Calculated properties

## PdCoO₂ (0001) contact on rhombohedral Al₂O₃ (0001)
r2SCAN+rVV10 with HSE06 band edges results
remark: this method failed a lab check: a barrier's change between two metals on one substrate
n-type barrier height: 3.72 eV
p-type barrier height: 4.48 eV